DFT results

wurtzite MgSe [P63mc]
functional: PET-OMat-S (machine-learned potential)
average lattice thermal conductivity at room temperature: 18.91 W m-1 K-1
κL perpendicular to c at room temperature: 18.06 W m-1 K-1
lattice thermal conductivity κL along c at room temperature: 20.61 W m-1 K-1
average lattice thermal conductivity of the isotopically pure crystal at room temperature: 20.34 W m-1 K-1

trigonal YAlN2 [P3m1, trigonal]
functional: r2SCAN
harmonic mean of the directional hole effective masses: 1.981 m0